Computed values

| compound | symmetry | theory | result |
|---|---|---|---|
| MgCd₂Se₃ | Cc, No. 9 | DFT (r2SCAN) | cell volume 670.7 Å³; number of atoms in the cell 24 |
| double perovskite Ca₂AlTaO₆ | - | DFT (r2SCAN) | cell volume (Z = 2) 221.2 Å³ |